Computed values

## RbLi2PuI6 (R3)
r2SCAN+rVV10 shifted to the HSE06 gap results
zero-frequency electronic refractive index: 1.89
electronic dielectric constant: 3.57
real refractive index (589 nm): 1.94
long-wavelength Δn: 0.009
birefringence Δn at 589 nm: 0.009
Abbe no.: 23

## Ga2CoNb (P4/mmm, No. 123)
r2SCAN meta-GGA results
minimum optical phonon frequency ω_min at the Γ point (imaginary modes negative): 114.1 cm^-1

## triclinic tungstic oxide (P-1, No. 2), free holes
r2SCAN+SOC results
absolute Seebeck coefficient S(T = 300 K) at doping level N = 1e+18 cm⁻³: 727 μV K⁻¹
absolute Seebeck coefficient S(T = 300 K) at doping level N = 1e+19 cm⁻³: 529 μV K⁻¹
absolute Seebeck coefficient S(T = 300 K) at doping level N = 1e+20 cm⁻³: 332 μV K⁻¹
absolute Seebeck coefficient S(T = 300 K) at doping level N = 1e+21 cm⁻³: 148 μV K⁻¹

## TlAuI2Cl2 (C2/c)
r2SCAN+rVV10 results
average volume per atom: 32.3 Å³ per atom

## Ni2Cu7Zn3 (I4/mmm)
r2SCAN meta-GGA results
interband ε2 at 0.5 eV: 67
interband ε2 at 0.75 eV: 18
interband ε2 at 1 eV: 14
interband ε2 at 1.25 eV: 16
interband ε2 at 1.5 eV: 17
interband ε2 at 2 eV: 13

## NbFeCo2 (P4/mmm)
r2SCAN meta-GGA results
formation energy: -0.03 eV/atom

## Ca3La2Ir2 (C2/m)
r2SCAN meta-GGA results
shear modulus: 19.4 GPa
Young's modulus (Y): 49.5 GPa
Poisson's ratio ν: 0.27
calculated density: 6.19 g/cc
modulus of hydrostatic compression: 34.8 GPa
universal anisotropy factor AU: 0.32

## AgY2Ga (Fm-3m, No. 225), at the lattice parameters of MgY2Ag
N12 results
electronic density of states near the Fermi level (within about 0.2 eV): 0.711 states/eV per atom
average Fermi velocity: 2.788 10⁵ m/s

## bismuth triselenide (C2/m, No. 12)
G0W0 with spin-orbit coupling results
computed energy gap: 0.66 eV
experiment: Bi2Se3 (phase not stated): band gap 0.3 eV (approximate value)

## Ti2Ca3O7 (Cmc21, No. 36), Al_Ti
r2SCAN with HSE06 band edges results
number of unpaired spins in charge state +2: 1
number of unpaired spins in charge state +1: 0.00
number of unpaired spins in charge state 0: 1
number of unpaired spins in charge state -1: 0.00

## Ga6Cu3Ca2 (R-3c, No. 167)
r2SCAN meta-GGA results
shear modulus: 35 GPa
Young's modulus (Y): 90 GPa

## dimanganese nitride (Pbcn, No. 60), ferromagnetic
HSE06 hybrid DFT results
computed energy gap: 0.00 eV

## VIr2Pt (Ama2)
r2SCAN meta-GGA results
formation energy: -0.50 eV/atom

## Ce(H2PO2)3·H2O (P-1, No. 2)
r2SCAN+rVV10 results
stiffness matrix element C24: 0.3 GPa
stiffness matrix element C25: -1.5 GPa
stiffness matrix element C26: 8.1 GPa
stiffness matrix element C34: 1.5 GPa
stiffness matrix element C35: -4.0 GPa
stiffness matrix element C36: -6.3 GPa

## copper germanium sulfide (Imm2, No. 44), Pt_Ge, 1-in-5 replacement
r2SCAN+SOC results
electronic density of states near the Fermi level (within about 0.4 eV): 0.248 states/eV per atom

## CrBiRbI6 (C2, No. 5)
HSE06 hybrid DFT results
max abs(m) in Cr atomic spheres: 3.71 Bohr magnetons